Q: What does DFT-r2SCAN give for Mg4TiRh5 [P4/mmm]?
A: The Ti-site Vzz is 0.86 ×10²¹ V/m², the titanium electric field gradient (EFG) asymmetry parameter is 0.00, the modulus of the titanium nuclear quadrupole coupling e²Qq/h is 5.12 MHz and the highest NQR transition frequency for Ti is 1.10 MHz.

Q: What does DFT-r2SCAN give for V2AuAl [I4/mmm]?
A: The real part ε1 of the complex permittivity for 633 nm light is 15 and the ε″(633 nm) is 18.

Q: What does r2SCAN+rVV10 give for SnMo2O7 [P21/c]?
A: The heat of formation is -2.06 eV/atom.

Q: What does DFT-PBEsol give for BaLaTe2 [P4/mmm]?
A: The cell volume per atom is 36.4 Å^3/atom.

Q: What does HSE06+SOC give for holes in PtP2S6 [C2]?
A: The peak relaxation-time-normalized power factor at 300 K is 8.4 ×10¹⁰ W/(m K² s), the peak relaxation-time-normalized power factor at 600 K is 20 ×10¹⁰ W/(m K² s) and the peak relaxation-time-normalized power factor at 900 K is 28 ×10¹⁰ W/(m K² s).

Task: estimate the DFT-r2SCAN result for La4IrGe3 [Pmm2].
Answer: total ms (with SOC) 0.72 μB per formula unit

Q: What does HSE06+SOC give for hole-type charge carriers in CaV2O6 [C2/m]?
A: The thermopower S with 1e+18 carriers/cm³ at 600 K is 814 μV/K, the thermopower S with 1e+19 carriers/cm³ at 600 K is 616 μV/K, the thermopower S with 1e+20 carriers/cm³ at 600 K is 417 μV/K and the thermopower S with 1e+21 carriers/cm³ at 600 K is 218 μV/K.

Experimentally, Lu2Si2O7 (C2/m) has a refractive index of 1.74 (Ce-doped).
Task: estimate the r2SCAN shifted to the HSE06 gap result for beta-Lu2Si2O7.
Answer: long-wavelength index of refraction 1.73, electronic dielectric constant 3.00, refractive index n (λ = 589 nm) 1.75, optical birefringence (λ → ∞) 0.047, birefringence at 589 nm 0.050 and Abbe number 68

Q: What does r2SCAN+SOC give for Zr4BN3 [Pm-3m]?
A: The cell volume per atom is 12.6 Å^3/atom.

Q: What does r2SCAN+rVV10 give for Ag2WS4 [P-42m]?
A: The average volume of silver atoms by Bader partitioning is 22.2 Å3, the average volume of tungsten atoms by Bader partitioning is 14.3 Å3 and the average volume of sulfur atoms by Bader partitioning is 29.9 Å3.

Q: What does DFT-r2SCAN give for Ni3PdZn4 [R-3m]?
A: The Fermi-level density of states is 0.50 per eV per atom.

Q: What does r2SCAN with HSE06 band edges give for In_Cd in Cd2BeO3 [Cmc21] (in the growth environment that most promotes this defect) (remark: further charges may be stable)?
A: The defect formation energy at mid-gap is -1.12 eV.

Q: What does DFT-r2SCAN give for wurtzite BeS (under 4 GPa pressure)?
A: The theoretical Eg^dir is 5.663 eV.

Q: What does DFT-r2SCAN give for Sc3Pt2Au [P4/mmm] (remark: metallic, and in good metals electrons carry most of the heat)?
A: The B/G is 3.17, the longitudinal speed of sound is 4.23 km/s, the transverse wave speed cT is 1.99 km/s, the average sound velocity is 2.24 km/s, the Debye temp. is 254 K and the minimum phonon thermal conductivity is 0.66 W/m·K.

Task: estimate the DFT-r2SCAN result for Mn5Ir [Amm2].
Answer: cell volume per atom 14.2 Å^3/atom

Q: What does r2SCAN+U+rVV10 give for K2MoCl6 [C2/m]?
A: The energy above the convex hull is 8 meV per atom and the ρ is 2.75 g/cm3.